Compound, Symmetry, Functional, Average net Bader charge per Ca atom [e], Average net Bader charge per Rh atom [e], Average net Bader charge per Zn atom [e]
ZnRh2Ca8, "Cm, No. 8", DFT-r2SCAN, 1.11, -3.31, -2.28